First-principles data

* Cs2CoSiO4 (Cmc2_1, #36): r²SCAN+U cell volume V (Z = 4) 594.2 Å³, volume per atom 18.57 Å³
* Nb4CN3 (Pm-3m): SevenNet-l3i5 (machine-learned potential) cell volume V 88.89 Å³, number of atoms in the cell 8
* LiFeSeS (I2_12_12_1, #24): HSE06 (remark: not the ground state; doubtful) unit-cell volume (Z = 4) 309.8 Å³
* V2W6Al (C2/m, #12): r2SCAN unit cell volume 274.0 Å³, number of atoms in the cell 18, volume per atom 15.22 Å³
* Hf2InN (R3m, #160): MS-B86bl unit cell volume (hexagonal axes, Z = 3) 199.9 Å³
* SrGa2Se2S2 (Fddd, #70): r²SCAN+rVV10 conventional cell volume 5544 Å³, number of formula units Z 32
* PbZn5S4Te2 (R3, #146): r2SCAN conventional cell volume (hexagonal axes) 884.8 Å³, number of formula units Z 3
* MgSc4(SH)2S6 (Imm2, #44): r2SCAN unit cell volume 613.2 Å³, number of atoms in the cell 30
* CdHg4STe4 (Imm2): PBEsol unit cell volume 663.1 Å³, number of formula units Z 2, volume per atom 33.16 Å³
* Na2ThSb2 (P-3m1): HSE06 volume of the unit cell (Z = 1) 157.7 Å³, volume per atom 31.54 Å³
* Ga2AlP3 (P3m1): PBEsol volume of the conventional unit cell 121.2 Å³, number of formula units Z 1
* V2As24O41 (P222, #16): r2SCAN conventional cell volume 867.0 Å³, number of atoms in the cell 67
* Mn3C (Pnma): r2SCAN unit cell volume 171.7 Å³, number of formula units Z 4
* 4H-ZnS: CHGNet 0.3.0 (machine-learned potential) unit cell volume (Z = 4) 162.0 Å³, volume per atom 20.25 Å³
* TaNb2Ge2 (P4/mbm, #127): PBEsol conventional cell volume (10 atoms) 163.1 Å³
* La6SbBiAs4 (C2, #5): PET-OMAD-S (machine-learned potential) cell volume (24 atoms) 740.8 Å³